DFT results

crystal	symmetry	functional	remark	result
Ag8Ni	I4/mmm, no. 139	PET-OMat-S (machine-learned potential)	-	unit-cell volume (18 atoms) 305.8 Å³; volume per atom 16.99 Å³
CrPdFe4	F-43m, no. 216	PET-OMat-S (machine-learned potential)	-	unit-cell volume 300.3 Å³; number of atoms in the cell 24
L12-ordered NiPd3	-	PET-OMat-S (machine-learned potential)	-	unit cell volume (Z = 1) 57.10 Å³; volume per atom 14.28 Å³
PdPtGa	Pnma, no. 62	DFT-r2SCAN	-	unit cell volume (12 atoms) 176.5 Å³
In3Ga2Bi4	C2/m, no. 12	r2SCAN+rVV10	-	unit cell volume (18 atoms) 504.0 Å³
Ba3Rh2Zn4	C2/m, no. 12	DFT-r2SCAN	-	cell volume (18 atoms) 475.2 Å³
AgHg2TlSe2S2	Cm, no. 8	DFT-HSE06	-	cell volume V 441.7 Å³; number of formula units Z 2
IrPtNiAl3	P4mm	MACE-MPA-0 (machine-learned potential)	-	volume of the conventional unit cell (6 atoms) 80.40 Å³
CaGdCuS3	Cmcm, no. 63	DFT-r2SCAN	-	unit cell volume (Z = 4) 503.8 Å³
K2P4O11	P1	DFT-r2SCAN	-	unit-cell volume 268.8 Å³; number of formula units Z 1
In4Al3As2Bi5	R3m	PET-OMat-S (machine-learned potential)	-	unit cell volume (hexagonal axes) 1436 Å³; number of atoms in the cell 42; volume per atom 34.20 Å³
schmitterite (uranyl tellurite)	Pbcm, no. 57	HSE06+D3	-	cell volume 416.4 Å³; number of atoms in the cell 28
SnSi2Ge3	P3m1	DFT-PBE	-	unit-cell volume (Z = 1) 147.3 Å³
4H-carborundum	-	SevenNet-0 (machine-learned potential)	-	conventional cell volume (8 atoms) 83.97 Å³
LiTa3O8	C2/c	DFT-r2SCAN	-	unit-cell volume 550.1 Å³; number of formula units Z 4
C6H5I2N	P212121	r2SCAN+D3(BJ)	-	unit-cell volume 805.8 Å³; number of formula units Z 4
Mo9H11	R-3m, no. 166	DFT-r2SCAN	-	unit cell volume (hexagonal axes) 493.2 Å³; number of formula units Z 3; volume per atom 8.220 Å³
Cs2AgGaCl6	Fm-3m, no. 225	PET-OMAD-S (machine-learned potential)	-	cell volume V 1043 Å³; number of formula units Z 4
GeAs2S2Te2	I-4m2, no. 119	PET-OMAD-S (machine-learned potential)	-	conventional cell volume 335.5 Å³; number of atoms in the cell 14; volume per atom 23.96 Å³
Sn7SiC8	P3m1, no. 156	rev-vdW-DF2	-	conventional cell volume 256.3 Å³; number of formula units Z 1
Ba3In2O5Se	P4/mmm	DFT-HSE06	-	volume of the conventional unit cell (11 atoms) 208.0 Å³; volume per atom 18.91 Å³
BaSO4	Pnma	BEEF-vdW	-	volume of the unit cell 368.9 Å³; number of formula units Z 4
MgHfPd2	Cmmm, no. 65	DFT-PBEsol	-	cell volume 136.9 Å³; number of formula units Z 2
LiNi5CoO8	Immm, no. 71	r2SCAN+U	-	volume of the conventional unit cell 277.8 Å³; number of formula units Z 2
ZrTiW4Mo6	C2/m, no. 12	optPBE-vdW	-	unit-cell volume 394.2 Å³; number of atoms in the cell 24
RuCuAl	I4mm, no. 107	DFT-PBEsol	-	volume of the conventional unit cell 76.98 Å³; number of atoms in the cell 6
ordered CdTe0.125S1.875	R3, no. 146	r2SCAN+rVV10	-	volume of the conventional unit cell (hexagonal axes, 72 atoms) 1554 Å³
β-plumbous oxide	-	PBE+D3(BJ)	-	cell volume (Z = 4) 155.4 Å³
tetragonal SrTiO3	I4/mcm	DFT-PBEsol	-	unit cell volume 236.1 Å³; number of atoms in the cell 20
Na2CuRhCl6	R3, no. 146	PET-OMat-S+D3(BJ) (machine-learned potential)	doubtful: it relaxed to a cell whose proportions differ from the given one's by over 8%	unit cell volume (hexagonal axes, Z = 3) 650.0 Å³
KRa2IO6	R-3, no. 148	DFT-r2SCAN	-	cell volume (hexagonal axes) 503.7 Å³; number of formula units Z 3
SnMoCl4	P2/m	DFT (LDA)	doubtful	volume of the conventional unit cell 127.1 Å³; number of atoms in the cell 6